Computed values

Crystal	Space group	System	Method	Remark	Highest optical phonon frequency at Γ [1/cm]
In3AlSb2As2	R3m	+2.4% equibiaxial strain in (0001)	MACE-MPA-0 (machine-learned potential)	without LO-TO splitting	299
Sr12Al14O33	I-4	-	r²SCAN0	without LO-TO splitting	940